Computed values

V2LiO5 in Pmmn, No. 59 by r2SCAN (remark: another spin order may be lower) → magnetic moment 1.00 μB/formula unit
PbRuO3 in Pm-3m by HSE06 (remark: another spin order may be lower) → magnetic moment 2.0 μB per formula unit
LaGeI in P-3m1, No. 164 by PBE → total spin moment 0.00 μB per formula unit
Co2RuScC in P4/mmm, No. 123 by PBEsol (remark: other calculations of this phase find no net moment) → magnetic moment 0.94 μB/formula unit
CoI2 in P-3m1, No. 164 by LDA (VWN) (remark: other calculations of this phase find no net moment) → total spin moment per formula unit 1.01 μB
AuPt in R3m, No. 160 by r2SCAN → net magnetic moment 0.11 μB/formula unit
Ni3Cu3Li4Te2O16 in C2, No. 5 by r2SCAN → net magnetic moment 0.00 μB per formula unit
Ag2PdAl in F-43m by r2SCAN → total magnetic moment 0.00 μB per formula unit
GaMn2Si in Immm, No. 71 by PBEsol (remark: another spin order may be lower) → total spin moment 3.99 μB/formula unit
W2TeSe3 in P63/mmc, No. 194 by r²SCAN+rVV10 → total magnetic moment per formula unit 0.00 μB
Co3Ni in P63/mmc by PBEsol → magnetic moment per formula unit 5.49 μB
Fe2MoB4 in Immm, No. 71 by BLYP (remark: other calculations of this phase find no net moment) → total magnetic moment 1.38 μB/formula unit
MnFe3Ni8 in Fmmm by PBEsol (remark: another spin order may be lower) → magnetic moment 15.85 μB/formula unit
CdAsP in Pna21, No. 33 by r²SCAN+rVV10 → magnetic moment 0.00 μB/formula unit
CsPr(TeO3)2 in P-3m1 by r²SCAN+rVV10 (remark: 4f moments left out) → net moment 0.00 μB per formula unit
W6Fe7 in R-3m by LDA (remark: other calculations of this phase find no net moment) → magnetic moment per formula unit 3.61 μB
SrRhH7 in R3m by LDA → magnetic moment 0.00 μB per formula unit
Ni5Fe2Cr in I4/mmm, No. 139 by r2SCAN (remark: doubtful: it relaxed to a cell whose proportions differ from the given one's by over 8%) → magnetic moment 13.26 μB per formula unit
Cs2S2O6 in P63mc by r2SCAN → total magnetic moment 0.00 μB/formula unit
Zn3CoSc8 in P63mc, No. 186 by r2SCAN → magnetic moment per formula unit 0.00 μB
InLaSbN in P3m1, No. 156 by HSE06 → net magnetic moment 0.00 μB/formula unit
Zn3HgS4 in P63mc, No. 186 by r²SCAN+rVV10 → total magnetic moment 0.00 μB per formula unit
K2C2 in I41/acd, No. 142 by HSE06 → net magnetic moment 0.00 μB/formula unit
Li2FeO3 in Cc by r²SCAN+U → net moment 0.00 μB per formula unit
Ni3FeMn8As4 in P-43m, No. 215 by optPBE-vdW (remark: another spin order may be lower) → magnetic moment 16.35 μB/formula unit
Ta2Dy2Pb3SrO12 in P21, No. 4 by r2SCAN (remark: 4f moments left out) → net magnetic moment per formula unit 0.00 μB
ZrHf7C8 in Fm-3m, No. 225 by r2SCAN → total spin moment per formula unit 0.00 μB
Ga3ScN4 in Pmn21, No. 31 by r2SCAN → magnetic moment per formula unit 0.00 μB
PdSrNaH3 in Imm2, No. 44 by r2SCAN → net magnetic moment 0.00 μB/formula unit
Al4GaAs5 in Cmc21, No. 36 by r²SCAN+rVV10 → magnetic moment per formula unit 0.00 μB
RuSbS in P21/c by r²SCAN+rVV10 → magnetic moment 0.00 μB per formula unit
Ni13Pd2 in P-1 by r2SCAN → magnetic moment 10.15 μB/formula unit